Simulation summary

* pyrolusite (MnO2): r²SCAN+U net magnetic moment 0.00 μB/formula unit
* titanium thallium antimonide (Ti6TlSb) [Amm2, #38]: r2SCAN net magnetic moment 0.00 μB/formula unit
* NiPt2 [Fm-3m]: PW91 (remark: another spin order may be lower) net magnetic moment 1.41 μB/formula unit
* MnFePtPd intermetallic [Cmmm, #65]: AM05 (remark: another spin order may be lower) net magnetic moment 7.22 μB/formula unit